r²SCAN gives orthorhombic ThRe4Si2 (#58) a density of states at the Fermi level of 0.38 per eV per atom.